r2SCAN predicts that InIr8 (space group I4/mmm, tetragonal) has a mean imaginary dielectric constant ε₂ due to interband transitions at wavelengths of 800 to 2500 nm of 94.

r2SCAN gives MoPd4 (space group I4/m, tetragonal) a mean imaginary dielectric constant ε₂ due to interband transitions at wavelengths of 800 to 2500 nm of 54.